Simulation summary

formula  space group  theory  result
silica (SiO2)  P3_121, No. 152  r²SCAN+rVV10  conventional cell volume (9 atoms) 110.4 Å³
GaAl4P4Bi  R3m, No. 160  PET-OMat-S (machine-learned potential)  conventional cell volume (hexagonal axes) 686.1 Å³; number of formula units Z 3
Ta2Al3  C2/m, No. 12  MS-PBEl  cell volume V (Z = 2) 164.7 Å³; volume per atom 16.47 Å³
LuBiC3N6  R3, No. 146  DFT-r2SCAN  volume of the conventional unit cell (hexagonal axes) 536.7 Å³; number of formula units Z 3
YAgO2  R-3m, No. 166  DFT (LDA)  cell volume V (hexagonal axes) 189.5 Å³; number of atoms in the cell 12; volume per atom 15.79 Å³
CdZn4S3Se2  Cm  PET-OMat-S (machine-learned potential)  volume of the conventional unit cell 454.3 Å³; number of formula units Z 2; volume per atom 22.72 Å³
NaIn2Cl3  Immm, No. 71  GAM  unit-cell volume 379.4 Å³; number of formula units Z 2
ordered Cd0.5Zn0.5O  P-4m2, No. 115  DFT-r2SCAN  cell volume 55.37 Å³; number of atoms in the cell 4; volume per atom 13.84 Å³
Ag4In  Pnma  DFT-r2SCAN  unit-cell volume (Z = 4) 364.8 Å³
Ba3Sc4O9  R-3m, No. 166  DFT-r2SCAN  volume of the unit cell (hexagonal axes, Z = 3) 691.2 Å³
C24H20CdN10O6  P-1, No. 2  r²SCAN+rVV10  volume of the unit cell 591.1 Å³; number of formula units Z 1; volume per atom 9.690 Å³
Ti2PtRuSi2  Pmn2_1, No. 31  DFT-PBEsol  volume of the conventional unit cell 172.4 Å³; number of formula units Z 2
ordered Ag2Te0.5S2.5  I4/m, No. 87  DFT-r2SCAN  conventional cell volume 388.8 Å³; number of atoms in the cell 20
CdCl2  R-3m  MACE-MPA-0+D3(BJ) (machine-learned potential)  volume of the conventional unit cell (hexagonal axes) 222.7 Å³; number of atoms in the cell 9
PdPt  Fd-3m, No. 227  MACE-MPA-0 (machine-learned potential)  volume of the unit cell 494.4 Å³; number of atoms in the cell 32
Ba2SeO5  Pnma  HSE06+D3  cell volume V (32 atoms) 481.0 Å³